Formula & Space group & Functional & Result \\
\hline
Mg3Ti3In2 intermetallic & #38 & r²SCAN & μ0M 0.32 T; spin polarization ratio at the Fermi level -18 % \\
FrAm(SO4)2 & #2 & r²SCAN & μ0M 0.31 T \\
NaPuCl5 & C2/c & r2SCAN+rVV10 & μ0M 0.25 T \\
Zr6Rh7Al16 & Fm-3m & r²SCAN & μ0M 0.061 T; spin polarization ratio at the Fermi level -9 % \\